DFT results

crystal; symmetry; system; theory; polarization anisotropy of the absorption onset with spin-orbit coupling [eV]; upper limit of solar power conversion efficiency (PCE) for a 500 nm film with SOC included [%]; high-frequency dielectric constant in the independent-particle approximation with spin-orbit coupling
tetragonal Sr₃YSbTe₃; P4/mmm, No. 123; gap: HSE06, wavelength: 589, thickness: 500; r2SCAN with spin-orbit coupling, by independent particles and with the shift to HSE06's gap; 1.40; 13.1; 8.68